CsCl-type TlCl
functional: HSE06+D3
remark: D3 may have made this false
cell volume V: 54.60 Å³
number of formula units Z: 1

V2Mo5 (space group C2/m)
functional: DFT-r2SCAN
cell volume V (14 atoms): 208.5 Å³

β-V2O5
functional: PBE+D3(BJ)
cell volume V: 162.9 Å³
number of formula units Z: 2

hexagonal Ag2O
functional: PBE+D4
cell volume V: 42.22 Å³
number of formula units Z: 1

LaCuOTe (space group P4/nmm)
functional: r2SCAN+rVV10
cell volume V: 161.2 Å³
number of formula units Z: 2

Ca2LaAgSe4 (space group Cmmm)
functional: DFT-HSE06
cell volume V: 425.7 Å³
number of formula units Z: 2

Ba2TiPdO6 (space group Fm-3m)
functional: DFT-PBEsol
cell volume V: 502.3 Å³
number of formula units Z: 4
volume per atom: 12.56 Å³

Mo2IrSi3 (space group P4/mmm)
functional: AM05
cell volume V (6 atoms): 80.11 Å³
volume per atom: 13.35 Å³

ZrNi4Zn (space group F-43m)
functional: SevenNet-0 (machine-learned potential)
cell volume V: 311.7 Å³
number of atoms in the cell: 24

HfNF (space group F-43m)
functional: DFT-PBE
cell volume V: 138.2 Å³
number of atoms in the cell: 12
volume per atom: 11.52 Å³

Hf3VC4 (space group Pm-3m)
functional: DFT-PBEsol
cell volume V: 91.74 Å³
number of formula units Z: 1

ordered Sn0.5Ge0.5 (space group P6_3mc)
functional: DFT-r2SCAN
cell volume V (4 atoms): 114.9 Å³

Ce2InGe2 (space group P4/mbm)
functional: MACE-MPA-0 (machine-learned potential)
cell volume V (10 atoms): 245.2 Å³

alpha-MnAs (space group P6_3/mmc)
functional: DFT-r2SCAN
cell volume V (Z = 2): 69.60 Å³
volume per atom: 17.40 Å³

monoclinic ZrO2
functional: SevenNet-0 (machine-learned potential)
cell volume V: 146.6 Å³
number of atoms in the cell: 12

greenockite (CdS)
functional: PBE+D4
cell volume V (4 atoms): 100.7 Å³
volume per atom: 25.17 Å³